First-principles data

When Hf$_{5}$CuSb$_{2}$ (space group #140) is calculated with r2SCAN, the density ρ is 12.22 g cm⁻³, the cohesion energy is 5.55 eV/atom and the N(E$_{F}$) is 0.77 per eV per atom. When ZnTe with 10^17.62 silver dopant atoms per cubic centimetre, synthesized at 1000 °C with the anion share set to 0.31 is calculated with VASP (PBEsol), the common logarithm of the number of holes per cubic centimeter is 18.61, the log10 of the solubility limit in cm⁻³ is 19.70 and the supersaturation in energy terms is -0.739 eV. When Li$_{2}$NiSiO$_{4}$ (space group #42) is calculated with r2SCAN+U, the density ρ is 3.42 g cm⁻³ and the energy relative to the most stable decomposition products is 61 meV atom⁻¹. We ran PBEsol on RuO$_{2}$ (space group #136) (+3% biaxial strain in the (001) plane, other dimensions held) and found that its ρ$_{0λ}$ along c is 11.04 10⁻¹⁶ Ω m², its E(ε) − E(0) is 31.11 meV atom⁻¹ and its ⟨σ$_{∥}$⟩ (tension positive) is 14.99 GPa. We ran r2SCAN+rVV10 with independent particles and HSE06's gap, at 589 nm on Na3TlF6 (space group R3) (gap: HSE06, wavelength: 589, thickness: 500) and found that its refractive index at 589 nm (for photon energies below the direct gap) is 1.47 and its Δn at 589 nm (for hν < direct E$_{g}$) is 0.008. When Cs2InTe2Se2 (space group P-4m2) is calculated with r2SCAN+rVV10, the smallest eigenvalue of the plasma frequency tensor is 0.32 eV, the solar absorptivity of a planar surface is 48 %, the plasmonic FOM (−Re ε/Im ε) at 633 nm is 0.35 and the reflectivity at 633 nm is 56 %. We ran PBE+D3(BJ) on zinc-blende ZnTe (-0.8% biaxial strain in the (001) plane) and found that its wavenumber of the lowest-lying optical phonon at the Brillouin zone centre (negative if imaginary) is 195.2 cm-1. When In6AlIrSiO8 (space group F-43m) is calculated with PBE, the formation energy per atom is -1.6 eV/atom. We ran PBEsol on ScInN2 (space group R3m) (at 5 GPa) and found that its wavenumber of the lowest-lying optical phonon at the Brillouin zone centre (negative if imaginary) is 101.4 cm-1, its average lattice thermal conductivity at 300 K is 60.79 W/m-K, its 300 K lattice thermal conductivity (LTC) transverse to the c axis is 72.69 W/m-K, its phonon thermal conductivity along the c-axis at 300 K is 37.00 W/m-K and its orientation-averaged phonon thermal conductivity at 300 K for isotopically pure material is 61.08 W/m-K. We ran r2SCAN on Ti2WGe2 (space group P4/mbm) and found that its density ρ is 9.12 g cm⁻³, its energy relative to the most stable decomposition products is 19 meV atom⁻¹, its cohesion energy is 5.53 eV/atom and its N(E$_{F}$) is 0.31 per eV per atom. When InGaAlP$_{3}$ (space group #156) (+0.8% uniaxial strain along [0001]) is calculated with PBEsol, the calculated direct band gap is 1.065 eV. We ran PBE+rVV10L on WGeTi (space group #107) and found that its ρλ figure of merit for basal-plane transport is 21.40 10⁻¹⁶ Ω m² and its ρ$_{0λ}$ along c is 15.28 10⁻¹⁶ Ω m². When Sc2InN3 (space group I4/mmm) (+1.5% biaxial strain in the (001) plane, other dimensions held) is calculated with PET-OMat-S (machine-learned potential), the E(ε) − E(0) is 6.948 meV atom⁻¹ and the ⟨σ$_{∥}$⟩ (tension positive) is 5.913 GPa. We ran PBEsol on CaLa5In2 (space group I4/mmm) and found that its logarithmically averaged phonon energy ħω_log is 6.7 meV, its clean-limit London penetration depth is 101 nm, its superconducting coherence length in the clean limit is 28 nm, its superconducting gap anisotropy on the Fermi surface is 29 %, its λ⟨ω²⟩ is 68 meV² and its defect-free depairing current density j$_{dp}$ is 36 MA/cm². We ran PBEsol on AlAg (space group #123) and found that its density ρ is 6.917 g cm⁻³, its average nearest-neighbor distance is 2.826 Å, its mean bond length at the Al site for 12-fold coordination is 2.840 Å and its mean bond length at the Ag site for 12-fold coordination is 2.840 Å. We ran r2SCAN on Ti$_{3}$B$_{4}$Sb (space group #187) and found that its ρ(300 K) is 20 micro-ohm cm. We ran PBEsol on NiCuSn (space group #107) (on the lattice of NiCuAl) and found that its calculated energy band gap is 0.0 eV. When defect chalcopyrite ZnGa$_{2}$Te$_{4}$ is calculated with r2SCAN, the density ρ is 5.51 g cm⁻³ and the cohesion energy is 2.79 eV/atom. In the lab, it shows a density of 5.67 g/cm³ (defect chalcopyrite, structure assignment uncertain). We ran phonons alone in r2SCAN, at 300 K on Sc$_{3}$InO (space group #221) and found that its electronic mean free path ℓ at T = 300 K calculated with r²SCAN is 4.7 nm. When Li6Sr3Ta2O11 (space group Pmma) is calculated with GW (G0W0 from r2SCAN), the calculated energy band gap is 6.7 eV. We ran HSE06 on ScHSe$_{2}$ (space group #36) and found that its calculated energy band gap is 1.6 eV. We ran r2SCAN+rVV10 on Pb2(BO3)I (space group P321) and found that its calculated energy band gap is 3.3 eV. When C14 ErMg$_{2}$ is calculated with PBEsol, the fully quasi-harmonic average linear thermal expansivity at 300 K using the PBEsol functional is 17.7 ×10⁻⁶ K⁻¹, the PBEsol thermal expansion mode cancellation ratio −α$_{neg}$/α$_{pos}$ at 300 K is 0.0 % and the adiabatic temperature rise per unit pressure at 300 K (PBEsol) is 9.1 K/GPa. When an ultrathin sheet of Sb$_{3}$GaSe$_{2}$Te$_{4}$ (space group #8) (1 layer) is calculated with PBE+D3(BJ), the cleavage energy E$_{cl}$ is 0.4 J/m2.